Calculated properties

orthorhombic Cr2IrB2 in Cmcm by r²SCAN -> total magnetic moment per formula unit 0.00 μB
tetragonal NiPd2 in I4/mmm by r²SCAN -> total magnetic moment per formula unit 1.61 μB
A15 Mo3Ga by r²SCAN -> total magnetic moment per formula unit 0.00 μB
tetragonal RbMnCrTe2 in I-4m2 by r²SCAN -> total magnetic moment per formula unit 0.00 μB
triclinic Cr4Al11 in P-1 by GGA-PBEsol (remark: doubtful: the cell's symmetry or starting geometry may have kept it from a lower structure; other calculations of this phase find no net moment) -> total magnetic moment per formula unit 3.76 μB
triclinic Hf3O5 in P-1 by r²SCAN -> total magnetic moment per formula unit 0.09 μB
monoclinic Ag2SnTe3 in C2/m by r2SCAN+rVV10 -> total magnetic moment per formula unit 0.00 μB
RbSrF3 in R3c by r2SCAN+rVV10 -> total magnetic moment per formula unit 0.00 μB